{"compound": "RbAlSiO4", "space_group": "Pna21", "system": "at 300 K", "method": "DFT (r2SCAN)", "volumetric heat capacity at constant volume [MJ/(m³ K)]": 1.84}
{"compound": "monoclinic BaCO3", "space_group": "P21/m", "system": "at 300 K", "method": "DFT (r2SCAN)", "volumetric heat capacity at constant volume [MJ/(m³ K)]": 1.76}
{"compound": "rhenium nitride tetrachloride (ReNCl4)", "space_group": "#79", "system": "at 300 K", "method": "r2SCAN+rVV10", "volumetric heat capacity at constant volume [MJ/(m³ K)]": 1.58}
{"compound": "BaCoN3", "space_group": "#12", "system": "at 300 K", "method": "DFT (r2SCAN)", "volumetric heat capacity at constant volume [MJ/(m³ K)]": 1.68}